Computed values

protactinium nickel silicide Pa₂NiSi₃ (P-6m2); DFT-r2SCAN; magnetic moment 0.00 μB/formula unit
rubidium iridium telluride Rb₃Ir₄Te₈ (R-3m); DFT-r2SCAN; magnetic moment 0.00 μB/formula unit
PuSn₂ intermetallic (P6/mmm); DFT-r2SCAN (remark: another spin order may be lower); magnetic moment 5.95 μB/formula unit
cesium iron bromide Cs₂FeBr₆ (Fm-3m); DFT-PBE; magnetic moment 4.00 μB/formula unit